First-principles data

Sm3(BO3)S3 [P-1] by r2SCAN meta-GGA -> ρ_calc 5.77 g cm⁻³, E_compound − E_competing phases -9 meV atom⁻¹
CsTaB2O6 [Pmn21] by r2SCAN meta-GGA -> ρ_calc 4.90 g cm⁻³, E_compound − E_competing phases -19 meV atom⁻¹, cohesion energy 6.60 eV per atom
HgCl [P21/c, no. 14] by r²SCAN+rVV10 -> ρ_calc 7.52 g cm⁻³, E_compound − E_competing phases 39 meV atom⁻¹, cohesion energy 1.73 eV per atom [lab value: Hg2Cl2 (I4/mmm): cohesive energy 631.21 kJ/mol (enthalpy of atomisation at 298.15 K); Hg2Cl2 (calomel, I4/mmm): density 6.97 g/cm³ (single crystal, 293 K)]
Lu2HgSe4 [Fd-3m, no. 227] by r²SCAN+rVV10 -> ρ_calc 7.52 g cm⁻³, E_compound − E_competing phases 14 meV atom⁻¹, cohesion energy 4.52 eV per atom
ReCoB [Pnma, no. 62], non-spin-polarized by r2SCAN meta-GGA -> ρ_calc 14.48 g cm⁻³, cohesion energy 6.37 eV per atom, total DOS at the Fermi energy 0.62 per eV per atom
KGdF4 [P-6, no. 174] by r2SCAN meta-GGA -> ρ_calc 5.38 g cm⁻³, E_compound − E_competing phases 19 meV atom⁻¹, cohesion energy 5.35 eV per atom
Rb2NaMoF6 [Fm-3m, no. 225] by r²SCAN+U -> ρ_calc 4.19 g cm⁻³ [lab value: density 4.13 g/cm³ (elpasolite, powder)]
Y7Au2Te2 [Imm2, no. 44] by GGA-PBE -> ρ_calc 6.79 g cm⁻³, E_compound − E_competing phases -8 meV atom⁻¹, cohesion energy 4.53 eV per atom, total DOS at the Fermi energy 1.03 per eV per atom
Cs2AgCrI6 [P-3m1, no. 164] by r²SCAN+rVV10 -> ρ_calc 5.07 g cm⁻³, E_compound − E_competing phases 13 meV atom⁻¹, cohesion energy 2.76 eV per atom
Co2GaAl4 [C2/m, no. 12] by r2SCAN meta-GGA -> ρ_calc 5.03 g cm⁻³, E_compound − E_competing phases 33 meV atom⁻¹, cohesion energy 4.15 eV per atom, total DOS at the Fermi energy 0.28 per eV per atom
Fr2Sr2BiAs [P4mm, no. 99] by r²SCAN+rVV10 -> ρ_calc 5.50 g cm⁻³, E_compound − E_competing phases 16 meV atom⁻¹
L21 Cu2ZrAl by r2SCAN meta-GGA -> ρ_calc 6.82 g cm⁻³, total DOS at the Fermi energy 0.30 per eV per atom
ordered W0.25Mo0.75 [P4/mmm, no. 123] by GGA-PBEsol -> ρ_calc 12.70 g cm⁻³, average nearest-neighbor distance ⟨d_NN⟩ 2.716 angstrom, a-axis lattice constant 4.435 angstrom, c-axis lattice parameter 3.135 angstrom, average nearest-neighbor distance at the 8-coordinate W site 2.716 angstrom
LaYbBiTe [F-43m, no. 216] by r²SCAN+rVV10 -> ρ_calc 8.08 g cm⁻³, E_compound − E_competing phases 44 meV atom⁻¹, cohesion energy 4.41 eV per atom, total DOS at the Fermi energy 0.74 per eV per atom
BaPb2As2 [R-3m, no. 166] by r²SCAN+rVV10 -> ρ_calc 7.36 g cm⁻³, E_compound − E_competing phases -93 meV atom⁻¹, cohesion energy 3.61 eV per atom, total DOS at the Fermi energy 0.00 per eV per atom
YNi2Cu3 [P6/mmm, no. 191] by r2SCAN meta-GGA -> ρ_calc 7.91 g cm⁻³, E_compound − E_competing phases -2 meV atom⁻¹, cohesion energy 4.43 eV per atom, total DOS at the Fermi energy 0.35 per eV per atom
Na2PtS2 [Cmc21, no. 36] by GGA-PBE -> ρ_calc 4.91 g cm⁻³, E_compound − E_competing phases -54 meV atom⁻¹, cohesion energy 3.64 eV per atom
PmAu4Zn [F-43m, no. 216] by r2SCAN meta-GGA -> ρ_calc 13.87 g cm⁻³, E_compound − E_competing phases 180 meV atom⁻¹, total DOS at the Fermi energy 0.65 per eV per atom
LiPdH2 [P4/mmm, no. 123] by GGA-PBEsol -> ρ_calc 6.26 g cm⁻³, total DOS at the Fermi energy 0.19 per eV per atom
SrPd2Tl3 [P6/mmm, no. 191] by r2SCAN meta-GGA -> ρ_calc 10.29 g cm⁻³, E_compound − E_competing phases 123 meV atom⁻¹, cohesion energy 2.99 eV per atom, total DOS at the Fermi energy 0.54 per eV per atom
K2Eu2OTe2 [I4/mmm, no. 139] by r²SCAN+rVV10 -> ρ_calc 5.06 g cm⁻³, E_compound − E_competing phases 37 meV atom⁻¹, cohesion energy 4.00 eV per atom, total DOS at the Fermi energy 0.06 per eV per atom
LiBaSb [F-43m, no. 216] by r2SCAN meta-GGA -> ρ_calc 3.81 g cm⁻³, E_compound − E_competing phases 205 meV atom⁻¹, cohesion energy 3.00 eV per atom
ordered K0.5Na0.5ZnP [P-3m1, no. 164] by r²SCAN+rVV10 -> ρ_calc 3.29 g cm⁻³, E_compound − E_competing phases -1 meV atom⁻¹, cohesion energy 2.65 eV per atom
NaAgPdBr6 [R3, no. 146] by r²SCAN+rVV10 -> ρ_calc 5.02 g cm⁻³, E_compound − E_competing phases 6 meV atom⁻¹, cohesion energy 2.63 eV per atom